DFT results

Q: What does PET-MAD-S 1.6 (machine-learned potential) give for MoVC2 (space group Pmma)?
A: The unit cell volume is 79.25 Å³ and the number of formula units Z is 2.

Task: estimate the mBEEF result for W3Mo (space group Fm-3m).
Answer: unit-cell volume (16 atoms) 246.7 Å³

Q: What does r²SCAN give for Lu8Hf6O23 (space group P1)?
A: The conventional cell volume (37 atoms) is 475.4 Å³.

Task: estimate the r²SCAN result for LaPt2AuSi (space group P4/nmm).
Answer: volume of the unit cell 194.4 Å³ and number of formula units Z 2

Task: estimate the PET-OMat-S+D3(BJ) (machine-learned potential) result for SnGe3S8 (space group I-42m).
Answer: cell volume 542.9 Å³, number of formula units Z 2 and volume per atom 22.62 Å³

Q: What does RPBE give for CuInTe2 (copper indium telluride) (space group I-42d)?
A: The cell volume is 521.1 Å³, the number of atoms in the cell is 16 and the volume per atom is 32.57 Å³.

Q: What does GGA-PBEsol give for Heusler Co2FeGa?
A: The volume of the conventional unit cell (Z = 4) is 179.0 Å³ and the volume per atom is 11.19 Å³.

Q: What does r2SCANh give for Mg16TcSb7N24 (space group Pm)?
A: The conventional cell volume is 639.4 Å³, the number of formula units Z is 1 and the volume per atom is 13.32 Å³.